At the r2SCAN+rVV10 level, RbMnUTe5 [No. 51] shows a net moment of 0.00 μB/formula unit.
According to r2SCAN+D3(BJ), trigonal RuAgF$_6$ [P$\bar{3}$1c, no. 163] (remark: other calculations of this phase find no net moment) has a total spin moment of 3.00 μB/formula unit.
At the r2SCAN+rVV10 level, orthorhombic Cs$_2$MnGeCl$_6$ [Amm2, no. 38] shows a net moment of 0.00 μB/formula unit.
According to GGA-PBEsol, cubic perovskite BaRuO3 [Pm-3m] (remark: doubtful) has a net magnetic moment of 1.12 μB per formula unit.
At the r2SCAN+U level, rhombohedral RbBe$_2$CrF$_8$ [R$\bar{3}$, no. 148] shows a total magnetic moment of 3.0 μB per formula unit.
At the r²SCAN level, tetragonal V$_2$PdPt$_9$ [P4/mmm, no. 123] shows a net moment per formula unit of 0.00 μB.
At the LAK level, trigonal GeVCSn [P3m1, no. 156] (remark: another spin order may be lower) shows a magnetic moment of 2.59 μB/formula unit.
At the r²SCAN level, Ti2PdIn [P4/mmm] shows a magnetic moment per formula unit of 0.00 μB.